First-principles data

r2SCAN predicts that Ti₂ZnGe₃ in Amm2, no. 38 has a unit cell volume of 188.2 Å³ and a number of formula units Z of 2. r²SCAN+U predicts that BaMn₃O₄ in P2₁, no. 4 has a cell volume (16 atoms) of 253.0 Å³ and a volume per atom of 15.81 Å³. r2SCAN gives Li6Ba8Mg2NF23 in Imm2 a cell volume of 1053 Å³ and a number of formula units Z of 2. r²SCAN+U predicts that copper cobaltite (CuCo₂O₄) in Cm, no. 8 has a unit-cell volume of 266.6 Å³ and a number of atoms in the cell of 28. PET-OMAD-S (machine-learned potential) gives Tl2PtBr2Cl4 in I4/mmm a volume of the unit cell of 475.4 Å³ and a number of atoms in the cell of 18. r²SCAN+rVV10 gives kappa-Hf₉Mo₄Co a volume of the conventional unit cell (Z = 2) of 539.6 Å³. r²SCAN+D3(BJ)-ATM predicts that Zn₂VO₄ in Fd3̄m, no. 227 has a volume of the conventional unit cell (56 atoms) of 585.0 Å³ and a volume per atom of 10.45 Å³. r2SCAN predicts that KTlBr₂ in P3̄m1, no. 164 has a conventional cell volume (4 atoms) of 147.0 Å³.